First-principles data

When AuCuY2Ge2 [P3m1] is calculated with DFT-r2SCAN, the average partial charge on yttrium by Bader partitioning is 1.74 e, the average partial charge on copper by Bader partitioning is -0.48 e, the average partial charge on gold by Bader partitioning is -1.26 e and the average partial charge on germanium by Bader partitioning is -0.87 e.
We ran r2SCAN+rVV10 with HSE06 band edges on tetragonal InGaSb2 (100) [zincblende (110)] on cubic ZnAl2O4 (110) and found that its hole barrier from InGaSb2 into ZnAl2O4 is 3.48 eV and its electron barrier from ZnAl2O4 into InGaSb2 is -2.45 eV.
We ran DFT-r2SCAN on Fe2CdTe4 [Pmn2_1] and found that its ρ is 5.54 g/cm³, its energy relative to competing phases is 93 meV/atom and its atomization energy per atom is 2.93 eV/atom.
When Cr4GaAgS8 [F-43m] is calculated with r2SCAN+SOC, the Cr orbital moment for magnetization along the a axis is -0.018 Bohr magnetons.
We ran r2SCAN+U on VTaSr2O6 [I4/m] and found that its electron density-of-states effective mass is 1.8 m_0, its effective density of states in the conduction band at 300 K is 5.8e+19 cm^-3, its energy of the next same-spin conduction band above the lowest conduction band is 0.81 eV, its valence-band hole effective mass is 7.7 m_0, its hole density-of-states effective mass is 14 m_0 and its Nv at 300 K is 1.3e+21 cm^-3.
When Fm-3m Au(111) on P21/c ZnAs2(100) is calculated with r2SCAN+rVV10 (remark: this method failed a lab check: work of separation), the W_sep is 1.15 J m⁻².
When RbInSiO4 [P31c] is calculated with DFT-r2SCAN, the Vzz at the Rb nucleus is -4.34 ×10²¹ V/m², the η of the EFG at Rb is 0.00, the Rb quadrupolar coupling magnitude is 14.0 MHz, the max. NQR freq. (Rb) is 7.01 MHz, the Vzz at the In nucleus is 4.59 ×10²¹ V/m² and the η of the EFG at In is 0.00.
When a hydrogen interstitial defect in CaTa2O21P6 [C2/m] is calculated with r2SCAN with HSE06 band edges (remark: further charges may be stable), the 0–0 transition energy for hole capture starting from charge state 0 is 3.82 eV, the relaxation energy E_rel (hole capture, initial charge 0) is 0.87 eV, the mean phonon energy Eph for capture of a hole by the 0 charge state is 125 meV, the Huang–Rhys factor S (lower bound, hole capture, q = 0) is 6.9, the classical barrier for nonradiative hole capture in charge state 0 is 2.50 eV and the PL peak position for radiative hole capture by the 0 charge state is 2.95 eV.